Simulation summary

## (100) MgAgCu2 surface (I-4m2, tetragonal), thickness t = 3.8 Å
MGGAC results
electronic DOS in a window of about ±0.2 eV centered on the Fermi energy: 0.395 states/eV per atom

## NaLaSe2 (R-3m, rhombohedral)
r2SCAN+rVV10 results
E_hull: 0.0 meV per atom
cohesive energy (E_coh): 4.70 eV/atom
calculated density: 4.74 g/cm3

## Ta2Nb2Ru (C2/m, monoclinic)
DFT (PBEsol) results
volume: 16.6 Å^3/atom

## YSb3S6 (P2_1/m, monoclinic)
r2SCAN+SOC results
remark: The undoped crystal's own electrons and holes change the coefficient by 10 μV/K or more up to 10¹⁸ per cm³ at 900 K, and the second set's often at heavier doping and lower temperature too. Those values hang on the gap, and on giving electrons and holes the same relaxation time. r2SCAN usually makes a gap too narrow. HSE06 gives these bands a gap of 1.49 eV
intrinsic Seebeck coefficient at 600 K with DOS scattering: -546 μV/K
intrinsic Seebeck coefficient at 900 K with DOS scattering: -365 μV/K

## Ag2Sn3Se4 (C2/m, monoclinic)
r2SCAN+rVV10 results
electron effective mass m*: 0.23 m0

## CrNb11O12 (I4/mmm)
DFT (r2SCAN) results
total magnetic moment per atom: 0.00 Bohr magnetons per atom

## CuZnPdO4 (Imma)
DFT (r2SCAN) results
K/G: 3.20
speed of longitudinal sound waves: 6.06 km/s
transverse acoustic velocity: 2.85 km/s
Debye velocity: 3.20 km/s
Debye temp.: 430 K
minimum lattice thermal conductivity: 1.3 W/mK

## CrFe5 (C2/m, monoclinic)
DFT (r2SCAN) results
stiffness coefficient c46: 0.3 GPa

## ordered Ba0.5Ca0.5AuSb (P-3m1, trigonal)
r2SCAN+rVV10 results
remark: metallic, and in good metals electrons carry most of the heat
K/G: 1.76
speed of longitudinal sound waves: 3.50 km/s
transverse acoustic velocity: 1.99 km/s
Debye velocity: 2.21 km/s
Debye temp.: 218 K
minimum lattice thermal conductivity: 0.46 W/mK

## rhombohedral CaPtF6(01-12) with an orthorhombic Ta3N5(001) overlayer
r2SCAN+rVV10 results
work of interfacial separation: 0.725 J m⁻²
minimum interfacial distance: 2.03 Å
interfacial dipole: -1.47 eV

## ordered TaZrS3Te0.5Se0.5 (Cm, monoclinic), cell parameters taken from Ta2Pt2S6TeSe
DFT (r2SCAN) results
electronic DOS in a window of about ±0.4 eV centered on the Fermi energy: 0.369 states/eV per atom

## Y2AgBi4 (P-4m2, tetragonal)
r2SCAN+rVV10 results
number of electrons in occupied 6p states per Bi atom: 3.5
EF-referenced center of mass of the occupied Bi 6p partial DOS: -2.51 eV

## Mg14InBi (P4/mmm, tetragonal), neutral Bi-on-Mg antisite defect (site 3 of 5), 32 atoms per supercell, pure elements as reference
AM05 results
remark: doubtful: it includes the strain energy of another functional's geometry
E_form: 0.15 eV

## (101) Ca3CdO4 surface (Imm2, orthorhombic)
DFT (r2SCAN) results
surface energy σ: 0.82 J m⁻²

## LaPd5Ge2 (Immm)
DFT (r2SCAN) results
La 5d PDOS at EF (states/eV/La atom): 0.44
La 4f PDOS at EF (states/eV/La atom): 0.058
Pd 4d PDOS at EF (states/eV/Pd atom): 0.26
Ge 4s PDOS at EF (states/eV/Ge atom): 0.019
Ge 4p PDOS at EF (states/eV/Ge atom): 0.40

## Sr5In2P6 (Pbam)
r2SCAN+rVV10 shifted to the HSE06 gap results
calculated absorption threshold measured from the band-gap energy: 0.69 eV
absorption threshold for vertical transitions at α = 10 μm⁻¹: 2.30 eV
direct absorption coefficient at 589 nm: 8.4 per μm
photovoltaic efficiency limit of a 0.5 μm film from direct optical transitions: 17.3 %

## CdAl4As4S (R3m)
G0W0@r2SCAN results
calculated Eg^G₀W₀: 2.68 eV

## (100) NaSbSe2 surface (Fd-3m, cubic)
DFT (r2SCAN) results
surface energy σ: 0.15 J m⁻²

## Ba2Sc2O5 (Pbam, orthorhombic)
DFT (r2SCAN) results
strongest infrared line wavenumber: 304 cm-1
IR intensity of the most intense mode: 1357 km/mol
sum of infrared (IR) band intensities: 8344 km/mol
ωLO,max: 730 cm-1

## ordered Cd0.25Zn0.75Te (P-43m, cubic), missing Te atom
DD-RSH-CAM results
(2+/0) defect level above the top of the valence band: 0.96 eV
(2+/0) defect level below the bottom of the conduction band: 1.54 eV
(0/2-) defect level above the top of the valence band: 1.84 eV
(0/2-) defect level below the bottom of the conduction band: 0.66 eV

## LaOBr (P4/nmm, tetragonal)
rev-vdW-DF2 results
E_f: -3.13 eV/atom

## C20H13ClN2O3S (P-1)
r2SCAN+rVV10 results
E_f: -0.04 eV/atom

## ScZrPd3 (C2/m, monoclinic)
DFT (r2SCAN) results
resistivity–mean free path product along the worst axis: 24.3 ×10⁻¹⁶ Ω m²

## kyanite (Al2SiO5) (P-1, triclinic), native O interstitial
r2SCAN with HSE06 band edges results
ZPL energy for electron capture by the -1 charge state: 3.99 eV
relaxation energy E_rel (electron capture, initial charge -1): 3.24 eV